r2SCAN predicts that Zr4NiCuP2 (Pm) has a mean Bader charge (Zr) of 1.46 e, a mean Bader charge (Ni) of -1.33 e, a mean Bader charge (Cu) of -1.19 e and a mean Bader charge (P) of -1.66 e.